compound & space group & theory & total spin moment [μB/formula unit] \\
\hline
TaBiRa$_{2}$O$_{6}$ & P4/mmm & HSE06 hybrid DFT & 0.00 \\